DFT results

- ErHPo in P-6m2: r²SCAN (remark: 4f levels left out) hull distance 0.0 meV atom⁻¹, calculated density 10.38 g/cc, SOC-corrected formation energy -0.994 eV/atom
- C6H6ClN5 in P2_1: r2SCAN+rVV10 hull distance 275 meV atom⁻¹, energy of cohesion 4.78 eV/atom, calculated density 1.60 g/cc
- NpS2O8 in C2/m: r²SCAN hull distance 0.0 meV atom⁻¹, energy of cohesion 4.95 eV/atom, calculated density 5.48 g/cc, SOC-corrected formation energy -1.950 eV/atom
- USc3Tl3S8 in R-3m: r2SCAN+rVV10 hull distance 28 meV atom⁻¹, energy of cohesion 4.97 eV/atom, calculated density 5.51 g/cc, SOC-corrected formation energy -1.587 eV/atom